## cubic copper titanium selenide (CuTi4Se8) (#216)
r²SCAN+rVV10 results
unit cell volume (Z = 4): 1113 Å³

## L12 InPt3 (#221)
MS2 results
unit cell volume (Z = 1): 63.18 Å³
volume per atom: 15.80 Å³

## rhombohedral cesium hexafluorobromate(V) (CsBrF6) (#148)
r²SCAN+rVV10 results
unit cell volume (hexagonal axes, 24 atoms): 407.5 Å³
volume per atom: 16.98 Å³

## monoclinic Rb4Fr2I5Br (#12)
PBEsol results
unit cell volume: 1205 Å³
number of formula units Z: 2

## orthorhombic titanium (Ti) (#66)
HSE06 results
unit cell volume (12 atoms): 206.1 Å³

## tetragonal ordered Cd0.25Zn0.75Te (#115)
Stillinger-Weber (force field) results
unit cell volume: 237.7 Å³
number of atoms in the cell: 8

## orthorhombic Zn5MgSiO8 (#71)
PBEsol results
unit cell volume: 299.4 Å³
number of formula units Z: 2
volume per atom: 9.980 Å³

## orthorhombic intermetallic PdAg4 (#71)
r2SCAN results
unit cell volume: 167.3 Å³
number of atoms in the cell: 10

## rhombohedral magnesium zinc molybdenum oxide (Mg17Zn9MoO27) (#160)
r2SCAN results
unit cell volume (hexagonal axes): 1549 Å³
number of atoms in the cell: 162
volume per atom: 9.560 Å³

## triclinic silver aluminum tin telluride (AgAl27Sn14Te14) (#1)
HSEsol results
unit cell volume (56 atoms): 1635 Å³
volume per atom: 29.19 Å³

## orthorhombic intermetallic Hf4PdGa3 (#25)
r2SCAN results
unit cell volume (8 atoms): 149.0 Å³
volume per atom: 18.62 Å³

## rhombohedral Al2PN (#160)
PBE+D3(BJ) results
unit cell volume (hexagonal axes, 12 atoms): 179.0 Å³

## Zr2PtNi3In2 (P-4m2)
BLYP results
unit cell volume (Z = 1): 139.0 Å³
volume per atom: 17.38 Å³

## bismuthinite (Bi2S3) (Pnma)
optB88-vdW results
unit cell volume (20 atoms): 512.0 Å³
volume per atom: 25.60 Å³

## hexagonal intermetallic ZrPtGa (#194)
r2SCAN results
unit cell volume: 102.7 Å³
number of atoms in the cell: 6

## orthorhombic ordered Sc0.5In0.5N (#33)
PET-OMAD-S (machine-learned potential) results
unit cell volume (16 atoms): 236.6 Å³

## tetragonal ordered In0.4Ga0.2Al0.4P (#119)
PBEsol results
unit cell volume: 444.7 Å³
number of atoms in the cell: 20

## zircon-type scandium(III) phosphate
BEEF-vdW results
unit cell volume (24 atoms): 260.4 Å³

## hexagonal intermetallic Y2Li2MgSn (#187)
revPBE results
unit cell volume: 150.6 Å³
number of formula units Z: 1

## rhombohedral ordered Sn0.25Ge0.75Te (#160)
PBEsol results
unit cell volume (hexagonal axes, 24 atoms): 664.2 Å³

## Al5SbAs4 (Immm)
r2SCAN results
unit cell volume: 384.7 Å³
number of formula units Z: 2

## Sc2Zr3Co13 (P3m1)
LDA results
unit cell volume: 220.3 Å³
number of formula units Z: 1

## RuS (P4/nmm)
r²SCAN+rVV10 results
unit cell volume (4 atoms): 71.68 Å³
volume per atom: 17.92 Å³

## MnP-type nickel monosilicide (#62)
LDA results
unit cell volume: 92.67 Å³
number of formula units Z: 4

## orthorhombic intermetallic CaMgInZn2 (#22)
HSE06 results
unit cell volume (Z = 4): 454.8 Å³

## Mg3CAs (Pm-3m)
PBE results
unit cell volume (5 atoms): 83.00 Å³

## CsBPO4F (P3)
HSEsol results
unit cell volume (8 atoms): 115.6 Å³

## NiAsO3 (R3m)
LDA results
unit cell volume (hexagonal axes, 15 atoms): 160.7 Å³
volume per atom: 10.72 Å³

## monoclinic niobium(IV) oxide (NbO2) (#12)
PBEsol results
unit cell volume (Z = 8): 319.9 Å³

## orthorhombic potassium silver vanadium sulfide (K2AgVS4) (#70)
r2SCAN results
unit cell volume: 1680 Å³
number of atoms in the cell: 64

## half-Heusler PtTiGe
PBE results
unit cell volume: 215.1 Å³
number of atoms in the cell: 12
volume per atom: 17.92 Å³

## SrPb2F6 (Immm)
HSE06 results
unit cell volume (18 atoms): 309.0 Å³